Simulation summary

In8Te2Se3S3 (Cm), sheet, 1 layer / LDA (remark: doubtful) / surface ionization energy: 5.50 eV
Sr3CoN3 (P63/m), at 300 K / r2SCAN / frequency below which heat is carried (50%): 49 cm-1 / frequency below which heat is carried (90%): 128 cm-1
tetragonal YbCs₂IBrCl₂ (I4mm) / r²SCAN+rVV10 / electrons per atom (filled shells, Cs 5p): 6.0 / band centre from the valence band top (filled shells, Cs 5p): -10.55 eV / electrons per atom (filled shells, Yb 5d): 1.2 / electrons per atom (filled shells, Yb 4f): 13.9 / band centre from the valence band top (filled shells, Yb 4f): -0.07 eV / electrons per atom (filled shells, I 5p): 5.6
orthorhombic MgSrF₄ (Cmcm) / r2SCAN / quadrupole coupling size (Mg): 4.93 MHz / highest NQR line (Mg): 1.48 MHz
cubic Al₂₀Cr₂Ca (Fd3̄m) / r2SCAN / mean Bader basin volume (Ca): 13.0 Å³ / mean Bader basin volume (Cr): 18.8 Å³ / mean Bader basin volume (Al): 16.1 Å³
orthorhombic Y₄N₃F (Cmmm) / r2SCAN / elastic constant (C11): 263 GPa / elastic constant (C12): 67.0 GPa / elastic constant (C13): 86.6 GPa / elastic constant (C22): 305 GPa / elastic constant (C23): 69.5 GPa / elastic constant (C33): 285 GPa
In2TeSe4 (I4/m) / r²SCAN + SOC / undoped conductivity over relaxation time (a, 900 K): 0.0011 ×10¹⁸ per Ω m s / undoped conductivity over relaxation time (c, 900 K): 0.0011 ×10¹⁸ per Ω m s
rhombohedral Ca₆P₃N (R3̄), T = 600 K / r²SCAN+rVV10 / cubic forces at classical thermal displacements percent of harmonic: 25 / four phonon percent of heat carrying phonons scattering: 11 / tunnelling percent of conductivity: 25
hexagonal Ru₃Ta (P6̄m2), (101̄1) surface, Ru-terminated, with Ru and Ru beneath / r2SCAN / work function: 4.89 eV
cubic WTi₂Hf (F4̄3m) / r2SCAN / formation energy: 0.10 eV/atom
monoclinic CaVP₂O₈ (C2/m) / r²SCAN+U / net magnetic moment: 0.00 μB/atom
monoclinic C₆H₇BrN₂O₃Pb (P2₁/c) / r²SCAN+rVV10 / electrons per atom (filled shells, O 2p): 4.8 / band centre from the valence band top (filled shells, O 2p): -3.86 eV / electrons per atom (filled shells, N 2p): 3.3 / band centre from the valence band top (filled shells, N 2p): -4.64 eV / electrons per atom (filled shells, H 1s): 0.6 / band centre from the valence band top (filled shells, H 1s): -5.99 eV
orthorhombic SnAu₅La₆ (Cmmm) / r2SCAN / states at the Fermi level per eV per atom of its element (La 5d): 0.97 / states at the Fermi level per eV per atom of its element (La 4f): 0.11 / states at the Fermi level per eV per atom of its element (Au 5d): 0.069 / states at the Fermi level per eV per atom of its element (Sn 5s): 0.027 / states at the Fermi level per eV per atom of its element (Sn 5p): 0.22
amorphous Si–Zr–Al–O–N (27.6 at.% Si, 7.2 at.% Zr, 5.2 at.% Al, 25.2 at.% O and 34.8 at.% N) / r²SCAN+rVV10 (remark: a learned potential made the glass) / harmonic heat capacity (100 K): 0.184 J/(g K) / harmonic heat capacity (150 K): 0.315 J/(g K) / harmonic heat capacity (200 K): 0.431 J/(g K) / harmonic heat capacity (250 K): 0.530 J/(g K) / harmonic heat capacity (300 K): 0.612 J/(g K) / harmonic heat capacity (400 K): 0.732 J/(g K)
trigonal Ti₄HfS₄Se₆ (P3m1), -3.6% strain along [11̄00], no Poisson relaxation / v2-sregTM / density of states within about 0.4 eV of the Fermi level: 0.297 states/eV per atom
rhombohedral WS₂, native W interstitial / DD-RSH-CAM (remark: further charges may be stable) / transition level above valence band (+2/+1): 0.49 eV / transition level below conduction band (+2/+1): 1.15 eV / transition level above valence band (+1/0): 1.08 eV / transition level below conduction band (+1/0): 0.55 eV
4H-SiC (P63mc), interstitial N next to interstitial N / r2SCAN (remark: the host may rearrange around N_i–N_i(+2)) / transition level above valence band (+2/0): 1.25 eV
rhombohedral TlCs₄Cl₆ (R3̄) / r²SCAN+rVV10 / volume: 36.9 Å³/atom
orthorhombic CoMgSiO₄ (Pnma), T = 300 K / r²SCAN+U / cubic forces at classical thermal displacements percent of harmonic: 14 / four phonon percent of heat carrying phonons scattering: 5 / tunnelling percent of conductivity: 6
monoclinic ordered Mg₀.₅Cd₀.₅Te (Cm) / r²SCAN+rVV10 shifted to the HSE06 gap / refractive index at long wavelengths: 2.46 / electronic permittivity: 6.04 / refractive index at 589 nm: 2.69 / birefringence at long wavelengths: 0.006 / birefringence at 589 nm: 0.020 / onset of direct absorption at 1 per μm: 2.44 eV
CuPt-ordered InAlP2 (R3m) / PBEsol / lowest optical phonon at the zone centre (negative if imaginary): 75.22 cm⁻¹ / mean lattice thermal conductivity at 300 K: 35.41 W/(m K) / lattice thermal conductivity across the c axis at 300 K: 39.88 W/(m K) / lattice thermal conductivity along the c axis at 300 K: 26.48 W/(m K) / mean lattice thermal conductivity at 300 K with a single isotope of each element: 35.54 W/(m K)
tetragonal ordered Ge₀.₅Si₀.₅O₂ (I4̄), (112) surface, O-terminated, with 2 O beneath, from the bulk band edges / HSE06 / surface electron affinity: 4.07 eV
Rh2Ti4S9 (P-3c1) / r2SCAN / mean Bader charge (Rh): 0.57 e / mean Bader charge (Ti): 1.75 e / mean Bader charge (S): -0.90 e
monoclinic Sc₃Y₅O₄ (C2) / MS-PBEl / density of states within about 0.4 eV of the Fermi level: 0.627 states/eV per atom / energy of mixing from Sc2O and Y2O in the I41/amd structure: 35.61 meV/atom
orthorhombic GaZn₃Au₂ (Pmc2₁) / r2SCAN / field gradient Vzz (Ga): -3.77 ×10²¹ V/m² / field gradient's asymmetry (Ga): 0.21 / quadrupole coupling size (Ga): 15.6 MHz / highest NQR line (Ga): 7.85 MHz
TaNi7 (Fm-3m), +3% uniaxial strain along [110], other dimensions held / r2SCAN (remark: doubtful) / net magnetic moment: 0.29 μB/atom
orthorhombic Cu₂LiO₃ (Pmmn) / r2SCAN / resistivity times mean free path along worst axis: 123 ×10⁻¹⁶ Ω m²
C15H21NO2 (P-1) / r²SCAN+rVV10 / energy above hull: 106 meV/atom / cohesive energy: 4.70 eV/atom / density: 1.32 g/cm³
Y3InC (Pm-3m) / r²SCAN + SOC (remark: The undoped crystal's own electrons and holes change the coefficient by 10 μV/K or more up to 10²⁰ per cm³ at 300 K, up to 10²⁰ at 600 K and up to 10²¹ at 900 K, and the second set's often at heavier doping and lower temperature too. Those values, of which some even have their sign reversed, hang on the overlap, and on giving electrons and holes the same relaxation time. r2SCAN can close a real gap. HSE06 gives these bands no gap) / undoped conductivity over relaxation time (300 K): 9.3 ×10¹⁸ per Ω m s / undoped conductivity over relaxation time (600 K): 12 ×10¹⁸ per Ω m s / undoped conductivity over relaxation time (900 K): 17 ×10¹⁸ per Ω m s
orthorhombic Cu₇Ag (Fmmm), Au on the Ag site, 1 out of 4 / r2SCAN / density of states within about 0.4 eV of the Fermi level: 0.285 states/eV per atom
tetragonal Pt₂Ge (I4/mmm) / r2SCAN / elastic constant (C11): 265 GPa / elastic constant (C12): 204 GPa / elastic constant (C13): 161 GPa / elastic constant (C33): 224 GPa / elastic constant (C44): 52.7 GPa / elastic constant (C66): 138 GPa
BaBi4O6Br2 (I4/mmm) / r²SCAN + SOC (remark: The undoped crystal's own electrons and holes change the coefficient by 10 μV/K or more up to 10²¹ per cm³ at 300 K, up to 10²¹ at 600 K and up to 10²¹ at 900 K, and the second set's often at heavier doping and lower temperature too. Those values, of which some even have their sign reversed, hang on the overlap, and on giving electrons and holes the same relaxation time. r2SCAN can close a real gap) / undoped Seebeck coefficient (a, 300 K): -2 μV/K / undoped Seebeck coefficient (a, 600 K): -9 μV/K / undoped Seebeck coefficient (a, 900 K): -16 μV/K / undoped Seebeck coefficient (c, 300 K): 9 μV/K / undoped Seebeck coefficient (c, 600 K): 20 μV/K / undoped Seebeck coefficient (c, 900 K): 37 μV/K